Simulation summary

We ran r²SCAN+rVV10 on C₉H₇FeO₄ (P1̄) and found that its electron DOS mass m_de is 10 m_e, its effective density of states for electrons at T = 300 K is 8.3e+20 cm⁻³, its CB1–CB2 separation is 0.56 eV, its effective mass of a hole (m*_h) is 19 m_e, its m*_DOS,h is 12 m_e and its N_v at 300 K is 1e+21 cm⁻³.

When Li4Ni3Fe(PO4)4 (Pm) is calculated with r²SCAN+U, the electron DOS mass m_de is 7.8 m_e, the effective density of states for electrons at T = 300 K is 5.5e+20 cm⁻³, the energy difference from the first conduction band to the next with the same spin is 0.06 eV, the spin splitting between the conduction band edges is 0.09 eV, the m*_DOS,h is 12 m_e and the N_v at 300 K is 1e+21 cm⁻³.

When KAgUSe₃ (Cmcm) is calculated with r²SCAN+rVV10, the electron DOS mass m_de is 5.6 m_e, the effective density of states for electrons at T = 300 K is 3.4e+20 cm⁻³, the energy difference from the first conduction band to the next with the same spin is 0.00 eV, the spin splitting between the conduction band edges is 0.94 eV, the effective mass of a hole (m*_h) is 1.6 m_e and the m*_DOS,h is 1.3 m_e.

When Ra₂MnWO₆ (Fm3̄m) is calculated with r²SCAN+U, the electron DOS mass m_de is 3.2 m_e, the effective density of states for electrons at T = 300 K is 1.4e+20 cm⁻³, the energy difference from the first conduction band to the next with the same spin is 0.31 eV, the effective mass of a hole (m*_h) is 8.1 m_e, the m*_DOS,h is 18 m_e and the N_v at 300 K is 1.8e+21 cm⁻³.

When Rb3SrCa2Cl9 (P-3m1) is calculated with r²SCAN+rVV10, the electron DOS mass m_de is 0.44 m_e, the effective density of states for electrons at T = 300 K is 7.4e+18 cm⁻³, the CB1–CB2 separation is 0.71 eV, the effective mass of a hole (m*_h) is 2.5 m_e, the m*_DOS,h is 8.9 m_e and the N_v at 300 K is 6.6e+20 cm⁻³.

We ran r²SCAN+rVV10 on Cs₃Cd₂Br₃Cl₄ (Immm) and found that its electron DOS mass m_de is 0.56 m_e, its effective density of states for electrons at T = 300 K is 1e+19 cm⁻³, its CB1–CB2 separation is 1.31 eV, its effective mass of a hole (m*_h) is 2.3 m_e, its m*_DOS,h is 7.3 m_e and its N_v at 300 K is 5e+20 cm⁻³.

We ran r²SCAN+U on nickelpicromerite (K₂Ni(SO₄)₂·6H₂O) and found that its electron DOS mass m_de is 12 m_e, its effective density of states for electrons at T = 300 K is 1.1e+21 cm⁻³, its energy difference from the first conduction band to the next with the same spin is 0.00 eV, its spin splitting between the conduction band edges is 0.59 eV, its effective mass of a hole (m*_h) is 10 m_e and its m*_DOS,h is 5.2 m_e.

When Na₂Ba₆Mn₂Ta₂O₁₇ (P3̄m1) is calculated with r²SCAN+U, the electron DOS mass m_de is 6.9 m_e, the effective density of states for electrons at T = 300 K is 4.5e+20 cm⁻³, the energy difference from the first conduction band to the next with the same spin is 0.00 eV, the spin splitting between the conduction band edges is 0.74 eV, the effective mass of a hole (m*_h) is 5.7 m_e and the m*_DOS,h is 5.2 m_e.

We ran r2SCAN meta-GGA on Rb₂Dy₄Cu₄S₉ (C2/m) and found that its electron DOS mass m_de is 1.3 m_e, its effective density of states for electrons at T = 300 K is 3.8e+19 cm⁻³, its CB1–CB2 separation is 0.69 eV, its effective mass of a hole (m*_h) is 1.3 m_e, its m*_DOS,h is 1.5 m_e and its N_v at 300 K is 4.4e+19 cm⁻³.

We ran r2SCAN meta-GGA on Ca₂PaScP₄ (P2/m) and found that its electron DOS mass m_de is 0.55 m_e, its effective density of states for electrons at T = 300 K is 1e+19 cm⁻³, its CB1–CB2 separation is 0.63 eV, its effective mass of a hole (m*_h) is 0.70 m_e, its m*_DOS,h is 1.6 m_e and its N_v at 300 K is 5.2e+19 cm⁻³.

When C₁₈H₁₆Ge (C2/c) is calculated with r²SCAN+rVV10, the electron DOS mass m_de is 14 m_e, the effective density of states for electrons at T = 300 K is 1.2e+21 cm⁻³, the CB1–CB2 separation is 0.00 eV, the effective mass of a hole (m*_h) is 7.1 m_e, the m*_DOS,h is 10 m_e and the N_v at 300 K is 8.1e+20 cm⁻³.

When AmTiO₃Cl (C2/m) is calculated with r2SCAN meta-GGA, the electron DOS mass m_de is 3.3 m_e, the effective density of states for electrons at T = 300 K is 1.5e+20 cm⁻³, the energy difference from the first conduction band to the next with the same spin is 0.05 eV, the spin splitting between the conduction band edges is 1.31 eV, the effective mass of a hole (m*_h) is 7.5 m_e and the m*_DOS,h is 6.4 m_e.

We ran r2SCAN meta-GGA on K₂Pt(NO₂)₄Br₂ (P2₁/c) and found that its electron DOS mass m_de is 4.1 m_e, its effective density of states for electrons at T = 300 K is 2.1e+20 cm⁻³, its CB1–CB2 separation is 0.00 eV, its effective mass of a hole (m*_h) is 3.1 m_e, its m*_DOS,h is 6.1 m_e and its N_v at 300 K is 3.8e+20 cm⁻³.

We ran r2SCAN meta-GGA on Ca₃PbS₄ (Pmmm) and found that its electron DOS mass m_de is 0.81 m_e, its effective density of states for electrons at T = 300 K is 1.8e+19 cm⁻³, its CB1–CB2 separation is 0.09 eV, its effective mass of a hole (m*_h) is 0.39 m_e, its m*_DOS,h is 0.48 m_e and its N_v at 300 K is 8.2e+18 cm⁻³.

When Cs₂Na₂PuS₄ (C2/m) is calculated with r²SCAN+rVV10, the electron DOS mass m_de is 12 m_e, the effective density of states for electrons at T = 300 K is 1.1e+21 cm⁻³, the energy difference from the first conduction band to the next with the same spin is 0.09 eV, the effective mass of a hole (m*_h) is 8.3 m_e, the m*_DOS,h is 9.7 m_e and the N_v at 300 K is 7.6e+20 cm⁻³.

When SrCo₆O₁₁ (P6₃/mmc) is calculated with r²SCAN+U, the electron DOS mass m_de is 15 m_e, the effective density of states for electrons at T = 300 K is 1.5e+21 cm⁻³, the energy difference from the first conduction band to the next with the same spin is 0.00 eV, the effective mass of a hole (m*_h) is 18 m_e, the m*_DOS,h is 11 m_e and the N_v at 300 K is 9.2e+20 cm⁻³.

We ran r²SCAN+rVV10 on SrAsSe2F (P4/nmm) and found that its electron DOS mass m_de is 2.9 m_e, its effective density of states for electrons at T = 300 K is 1.2e+20 cm⁻³, its CB1–CB2 separation is 0.00 eV, its effective mass of a hole (m*_h) is 0.098 m_e, its m*_DOS,h is 0.73 m_e and its N_v at 300 K is 1.6e+19 cm⁻³.

We ran r²SCAN+U on MnWO₄ (C2/c) and found that its electron DOS mass m_de is 10 m_e, its effective density of states for electrons at T = 300 K is 8.1e+20 cm⁻³, its energy difference from the first conduction band to the next with the same spin is 0.04 eV, its effective mass of a hole (m*_h) is 2.3 m_e, its m*_DOS,h is 4.4 m_e and its N_v at 300 K is 2.3e+20 cm⁻³.

When Cd3TeO6 (R-3) is calculated with r2SCAN meta-GGA, the electron DOS mass m_de is 0.25 m_e, the effective density of states for electrons at T = 300 K is 3e+18 cm⁻³, the CB1–CB2 separation is 3.18 eV, the effective mass of a hole (m*_h) is 3.1 m_e, the m*_DOS,h is 11 m_e and the N_v at 300 K is 9.5e+20 cm⁻³.

When CsTlGeI₄ (I4mm) is calculated with r²SCAN+rVV10, the electron DOS mass m_de is 0.81 m_e, the effective density of states for electrons at T = 300 K is 1.8e+19 cm⁻³, the CB1–CB2 separation is 0.00 eV, the effective mass of a hole (m*_h) is 0.11 m_e, the m*_DOS,h is 0.43 m_e and the N_v at 300 K is 7.1e+18 cm⁻³.

We ran r²SCAN+U on BaLa₄Cr₄TiO₁₅ (Cmmm) and found that its electron DOS mass m_de is 7.9 m_e, its effective density of states for electrons at T = 300 K is 5.6e+20 cm⁻³, its energy difference from the first conduction band to the next with the same spin is 0.12 eV, its effective mass of a hole (m*_h) is 6.0 m_e, its m*_DOS,h is 12 m_e and its N_v at 300 K is 1e+21 cm⁻³.

When NaNb₂O₄(AsO₄) (P2₁/c) is calculated with r2SCAN meta-GGA, the electron DOS mass m_de is 6.7 m_e, the effective density of states for electrons at T = 300 K is 4.4e+20 cm⁻³, the CB1–CB2 separation is 0.00 eV, the effective mass of a hole (m*_h) is 7.1 m_e, the m*_DOS,h is 8.5 m_e and the N_v at 300 K is 6.2e+20 cm⁻³.

We ran r²SCAN+rVV10 on Ca₂Al₂Se₅ (P3̄m1) and found that its electron DOS mass m_de is 0.25 m_e, its effective density of states for electrons at T = 300 K is 3.1e+18 cm⁻³, its CB1–CB2 separation is 0.26 eV, its effective mass of a hole (m*_h) is 1.1 m_e, its m*_DOS,h is 2.3 m_e and its N_v at 300 K is 8.9e+19 cm⁻³.

We ran r2SCAN meta-GGA on Na₂Li₂PaS₄ (C2/m) and found that its electron DOS mass m_de is 9.0 m_e, its effective density of states for electrons at T = 300 K is 6.7e+20 cm⁻³, its energy difference from the first conduction band to the next with the same spin is 0.18 eV, its m*_DOS,h is 25 m_e, its N_v at 300 K is 3.1e+21 cm⁻³ and its energy separation to the next valence band of the same spin is 2.23 eV.

When AgZnPS₄ (I4̄) is calculated with r2SCAN meta-GGA, the electron DOS mass m_de is 4.5 m_e, the effective density of states for electrons at T = 300 K is 2.4e+20 cm⁻³, the CB1–CB2 separation is 0.50 eV, the effective mass of a hole (m*_h) is 1.1 m_e, the m*_DOS,h is 2.1 m_e and the N_v at 300 K is 7.8e+19 cm⁻³.

We ran r²SCAN+rVV10 on C₁₄H₁₀Cu₂N₆O (Pc) and found that its electron DOS mass m_de is 9.4 m_e, its effective density of states for electrons at T = 300 K is 7.3e+20 cm⁻³, its CB1–CB2 separation is 0.00 eV, its effective mass of a hole (m*_h) is 14 m_e, its m*_DOS,h is 14 m_e and its N_v at 300 K is 1.3e+21 cm⁻³.

We ran r2SCAN meta-GGA on TlCdZrF7 (Cmcm) and found that its electron DOS mass m_de is 1.7 m_e, its effective density of states for electrons at T = 300 K is 5.6e+19 cm⁻³, its CB1–CB2 separation is 0.50 eV, its effective mass of a hole (m*_h) is 5.5 m_e, its m*_DOS,h is 11 m_e and its N_v at 300 K is 9.5e+20 cm⁻³.

When K₄SrNp₃O₁₂ (Im3̄m) is calculated with r2SCAN meta-GGA, the electron DOS mass m_de is 5.7 m_e, the effective density of states for electrons at T = 300 K is 3.4e+20 cm⁻³, the energy difference from the first conduction band to the next with the same spin is 0.00 eV, the m*_DOS,h is 49 m_e, the N_v at 300 K is 8.5e+21 cm⁻³ and the energy separation to the next valence band of the same spin is 0.00 eV.

We ran r2SCAN meta-GGA on K₂Be(SeO₄)₂·2H₂O (P2₁/c) and found that its electron DOS mass m_de is 0.68 m_e, its effective density of states for electrons at T = 300 K is 1.4e+19 cm⁻³, its CB1–CB2 separation is 0.54 eV, its m*_DOS,h is 29 m_e, its N_v at 300 K is 4e+21 cm⁻³ and its ΔE(VB1–VB2) is 0.00 eV.

When K₄CdNp₃O₁₂ (Im3̄m) is calculated with r2SCAN meta-GGA, the electron DOS mass m_de is 5.2 m_e, the effective density of states for electrons at T = 300 K is 3e+20 cm⁻³, the energy difference from the first conduction band to the next with the same spin is 0.00 eV, the m*_DOS,h is 50 m_e, the N_v at 300 K is 8.9e+21 cm⁻³ and the energy separation to the next valence band of the same spin is 0.00 eV.

We ran r2SCAN meta-GGA on CaMnZnH6 (P63/mmc) and found that its electron DOS mass m_de is 8.6 m_e, its effective density of states for electrons at T = 300 K is 6.3e+20 cm⁻³, its energy difference from the first conduction band to the next with the same spin is 0.00 eV, its effective mass of a hole (m*_h) is 0.98 m_e, its m*_DOS,h is 0.93 m_e and its N_v at 300 K is 2.2e+19 cm⁻³.

When Cs3AcBi2Se6 (C2/m) is calculated with r²SCAN+rVV10, the electron DOS mass m_de is 0.87 m_e, the effective density of states for electrons at T = 300 K is 2e+19 cm⁻³, the CB1–CB2 separation is 0.70 eV, the effective mass of a hole (m*_h) is 2.0 m_e, the m*_DOS,h is 4.7 m_e and the N_v at 300 K is 2.5e+20 cm⁻³.